Compound & Symmetry & Functional & Theoretical E_g^dir [eV] \\
\hline
orthorhombic Hf2Sr3O7 & Cmcm, #63 & DFT-HSE06 & 5.60 \\